Simulation summary

1. HgSn3S2Te2 in Cm: PET-OMat-S (machine-learned potential) unit cell volume 516.6 Å³, number of formula units Z 2
2. Cs2AgAs2O7 in Cm: DFT-r2SCAN unit cell volume 474.5 Å³, number of formula units Z 2, volume per atom 19.77 Å³
3. CdSbS2Cl in Pnma: DFT-PBE unit cell volume (20 atoms) 491.2 Å³
4. InAu2Al in P4/mmm: SCAN+rVV10 unit cell volume (4 atoms) 71.09 Å³, volume per atom 17.77 Å³
5. ScNiSb in P63/mmc: DFT-r2SCAN unit cell volume 222.1 Å³, number of atoms in the cell 12
6. Mn2TaSi in Fm-3m: DFT-PBE unit cell volume 202.2 Å³, number of formula units Z 4
7. Mn2VCo4Ga in Amm2: SevenNet-l3i5 (machine-learned potential) (remark: doubtful: it relaxed to a cell whose proportions differ from the given one's by over 8%) unit cell volume (32 atoms) 368.1 Å³
8. ordered W0.25Mo0.75S2 in Pmm2: GFN1-xTB (tight binding) (remark: doubtful: it relaxed to a cell whose proportions differ from the given one's by over 8%) unit cell volume 210.9 Å³, number of atoms in the cell 12